Simulation summary

r2SCAN+rVV10 gives Ba6PtS5 in C2/m a unit cell volume of 780.2 Å³ and a number of formula units Z of 2. LDA predicts that Sn2ZrS6 in P-3m1 has a unit cell volume of 192.8 Å³, a number of atoms in the cell of 9 and a volume per atom of 21.42 Å³. CHGNet 0.3.0+D3(BJ) (machine-learned potential) gives Ga2TeSe in R3m a unit cell volume (hexagonal axes, 12 atoms) of 316.5 Å³ and a volume per atom of 26.37 Å³. r²SCAN predicts that SrThCu2Ge2 in P-3m1 has a unit cell volume of 131.9 Å³ and a number of formula units Z of 1.